When tetragonal Ga₄Au₃MgSr₂ (P-4m2, tetragonal) is calculated with DFT (r2SCAN), the unit cell volume is 216.8 Å³ and the number of atoms in the cell is 10.